ordered Mg₂Ta₀.₅Nb₀.₅N₃ (space group Cm), biaxial ε∥ = +2.4%, (100) plane by DFT-r2SCAN => unit-cell parameter a 5.829 Å, b lattice parameter 10.37 Å, lattice constant c 5.366 Å, crystal density 4.660 g/cc, mean NN distance 1.983 Å, d_min(Mg–first shell) 2.085 Å